{"formula": "CuSbSe", "sg": "Pnma, No. 62", "xc": "r²SCAN+D3(BJ)", "cell volume V [Å³]": 291.7, "number of atoms in the cell": 12}
{"formula": "LaOPZn", "sg": "P4/nmm, No. 129", "xc": "DFT-r2SCAN", "cell volume (8 atoms) [Å³]": 145.1}
{"formula": "CdTe2", "sg": "Pa-3", "xc": "r²SCAN+rVV10", "conventional cell volume [Å³]": 369.2, "number of atoms in the cell": 12}
{"formula": "Lu₂Os", "sg": "I4/mcm, No. 140", "xc": "DFT-PBE", "unit cell volume (12 atoms) [Å³]": 274.6}